PdZrAs (P6$_{3}$/mmc, #194), Y substitutional on Zr (site 1 of 2), 1/16 substitution by GGA-PBEsol => substitution energy -0.9 eV
bixbyite In$_{2}$O$_{3}$ (Ia$\bar{3}$, #206), Fe substitutional on In (site 1 of 2), 1/16 substitution by vdW-DF2 (remark: doubtful: it includes the strain energy of another functional's geometry) => substitution energy 0.6 eV
Bi$_{2}$Sb$_{2}$S$_{3}$ (R$\bar{3}$m, #166), Sn substitutional on Sb, 1/8 substitution by SCAN+rVV10 => substitution energy 0.5 eV
Mg2InAl3O8 (C2/m), Si substituting for Al (4-fold site), 1 in 6 by GGA-PBEsol => substitution energy 2.9 eV
Sn$_{2}$ZnHgSb$_{4}$ (I$\bar{4}$, #82), Fe substitutional on Sn (site 2 of 2), 1/8 substitution by r²SCAN => substitution energy 1.4 eV
ZnB4O7 (Cmcm), Ge substituting for B (site 1 of 2), 1 in 16 by MACE-MPA-0 (machine-learned potential) => substitution energy 3.5 eV
LaCrO3 (R-3c), Pb substituting for La, 1 in 8 by r²SCAN => substitution energy 7.2 eV
AlY$_{2}$MgN (P4/mmm, #123), C substitutional on N, 1/8 substitution by DFT-LDA (remark: doubtful: it includes the strain energy of another functional's geometry) => substitution energy 3.4 eV
Rh$_{2}$FeHf$_{3}$ (P4/mmm, #123), Ni substitutional on Rh, 1/8 substitution by PET-OMat-S (machine-learned potential) => substitution energy 1.0 eV